First-principles data

Calculations on Zr3O3N2 (Cm) (at 300 K) with DFT (r2SCAN) yield a phononic part of the thermal conductivity of 13 W m-1 K-1, a lattice contribution to thermal conductivity in the isotopically pure limit of 14 W m-1 K-1, a lattice thermal conductivity at a crystallite size of 100 nm of 7.2 W m-1 K-1, a lattice thermal diffusivity α_L of 6.2 mm²/s, a volumetric heat capacity at constant volume of 2.18 MJ/(m³ K) and a heat-capacity-weighted phonon–phonon linewidth in per cent of frequency of 1.7. Calculations on CuSO4 (copper sulphate) (C2/c) (at 600 K) with DFT (r2SCAN) yield a phononic part of the thermal conductivity of 2.4 W m-1 K-1, a lattice contribution to thermal conductivity in the isotopically pure limit of 2.4 W m-1 K-1, a lattice thermal conductivity at a crystallite size of 100 nm of 2.1 W m-1 K-1, a lattice thermal diffusivity α_L of 0.87 mm²/s, a volumetric heat capacity at constant volume of 2.78 MJ/(m³ K) and a heat-capacity-weighted phonon–phonon linewidth in per cent of frequency of 6.3. With DFT (r2SCAN), we obtain for Sr2WN3 (P-1) (at 300 K) a phononic part of the thermal conductivity of 3.4 W m-1 K-1, a lattice contribution to thermal conductivity in the isotopically pure limit of 3.4 W m-1 K-1, a lattice thermal conductivity at a crystallite size of 100 nm of 2.5 W m-1 K-1, a lattice thermal diffusivity α_L of 1.7 mm²/s, a volumetric heat capacity at constant volume of 1.95 MJ/(m³ K) and a heat-capacity-weighted phonon–phonon linewidth in per cent of frequency of 2.3. With DFT (r2SCAN), we obtain for YOF (yttrium oxyfluoride) (Pnma) (at 300 K) an a-axis lattice thermal conductivity of 7.4 W m-1 K-1, a κ_L,b of 9.0 W m-1 K-1 and a lattice thermal conductivity along the c axis of 7.5 W m-1 K-1.